| Crystal | Symmetry | Theory | Largest thickness-shear coupling k² [%] | Highest e31,f under substrate clamping [C/m2] | max. energy harvesting FoM [GPa] |
|---|---|---|---|---|---|
| GaGeMoO6 | P4_2nm, tetragonal | r²SCAN+U and HSE06 | 0.2 | 0.30 | 0.39 |